* Al₂AuNaSe₄ (space group I4̄, no. 82): PBEsol (remark: doubtful: the cell and its end members may not have kept one structure) mixing enthalpy with respect to I4̄2d NaAlSe₂ and I4̄2d AuAlSe₂ 21.41 meV per atom